Simulation summary

Crystal & Symmetry & System & Method & Remark & S at carrier concentration 1e+18 cm⁻³ and T = 600 K [μV/K] & S at carrier concentration 1e+19 cm⁻³ and T = 600 K [μV/K] & S at carrier concentration 1e+20 cm⁻³ and T = 600 K [μV/K] & S at carrier concentration 1e+21 cm⁻³ and T = 600 K [μV/K] \\
\hline
Ba2CdUO6 & Fm-3m & n-type carriers & HSE06 with spin–orbit coupling & The electrons are so heavy that they may hop rather than move in bands, which the calculation assumes & -811 & -613 & -414 & -209 \\
Sr2Ca2Bi2S & I4/mmm & n-type carriers & r²SCAN with spin–orbit coupling & The undoped crystal's own electrons and holes change the coefficient by 10 μV/K or more up to 10¹⁸ per cm³ at 900 K, and the second set's often at heavier doping and lower temperature too. Those values hang on the gap, and on giving electrons and holes the same relaxation time. r2SCAN usually makes a gap too narrow & -461 & -272 & -132 & -70 \\
Cu2MgSiSe4 & I-42m & free holes & r²SCAN with spin–orbit coupling & - & 688 & 491 & 301 & 151 \\
KErS2 & R-3m & n-type carriers & r²SCAN with spin–orbit coupling & - & -626 & -428 & -236 & -83 \\